Simulation summary

formula	symmetry	case	method	remark	result
Cu1 Ga1 Ir1 Pd1	No. 216	+2% biaxial strain in the (001) plane	HSEsol+SOC	-	mean density of states in a window of roughly ±0.2 eV centred on E$_F$ 0.240 states/eV per atom; mean Fermi velocity ⟨v$_F$⟩ 7.579 10⁵ m/s; strain energy E$_s$ 7.438 meV per atom; average in-plane stress (σ$_{xx}$ + σ$_{yy}$)/2 (tensile > 0) 4.637 GPa
Ga3 In1 S2 Te2	No. 6	-	r2SCAN+D3(BJ)	-	ΔE$_f$ -0.50 eV atom⁻¹
Ga2 Ge1 Si1 Y2	No. 38	-	r2SCAN	-	bulk elastic modulus 83 GPa
In2 Pd5 Sn1	No. 139	-	r2SCAN	-	NN Pd–In separation 2.73 angstrom; smallest palladium–palladium separation d$_{min}$ 2.80 angstrom; NN Pd–Sn separation 2.80 angstrom
Cu1 F5 Ru1	No. 44	-	r2SCAN	-	electron occupation of the 3d subshell per copper atom 9.4; occupied Cu 3d band centre relative to E$_F$ -1.52 eV; electron occupation of the 4d subshell per ruthenium atom 5.8; occupied Ru 4d band centre relative to E$_F$ -3.43 eV; electron occupation of the 2p subshell per fluorine atom 5.6; occupied F 2p band centre relative to E$_F$ -5.76 eV
C1 Ge3 Si2	No. 156	+1% biaxial strain in the (10-10) plane	GFN1-xTB (tight binding)	-	lowest zone-center optical phonon frequency (negative if imaginary) 57.56 cm-1
Ca1 Li1 P1	No. 194	-	PBEsol+D3	without LO-TO splitting	top zone-centre optical mode 495 cm-1
Hf1 Mo1 O4	No. 12	-	r2SCAN+U	-	NN Mo–O separation 2.00 angstrom; NN Hf–O separation 2.08 angstrom
V$_2$C/AlGaSb$_2$ (110)	-	-	r2SCAN	-	interface energy per unit area 1.43 J/m2
Cr1 Mn2	No. 164	-	r2SCAN	-	NN Cr–Mn separation 2.66 angstrom
wurtzite GaN	P63mc	interstitial Cr	HSE06	further charges may be stable	zero-phonon line for electron capture in charge state +3 1.80 eV; reorganization energy for electron capture by the q = +3 defect 0.73 eV; mean phonon energy of the q → q − 1 electron-capture transition with q = +3 73 meV; Huang–Rhys factor S (lower bound, electron capture, q = +3) 10.1; classical energy barrier to non-radiative electron capture by the defect in charge state +3 0.39 eV; PL band maximum ħω_max for radiative capture of a CBM electron in charge state +3 1.06 eV
Fe7 O20 P4	No. 2	-	r2SCAN+U shifted to the HSE06 gap	-	calculated absorption threshold measured from the band-gap energy 0.00 eV; optical absorption edge at 10 μm⁻¹ (direct transitions only) 1.69 eV; ideal solar conversion efficiency of a 0.5 micron thick PV cell without phonon-assisted absorption 23.4 %